Q: What does r²SCAN+rVV10 give for CsSrAsTe3 (P21/c)?
A: The volumetric mass density is 4.90 g/cm^3, the energy relative to competing phases is 44 meV/atom and the cohesive energy is 3.23 eV per atom.

Task: estimate the r²SCAN+U result for Cr4SnS8 (F-43m).
Answer: volumetric mass density 3.69 g/cm^3, energy relative to competing phases 12 meV/atom and D(E_F) 0.02 per eV per atom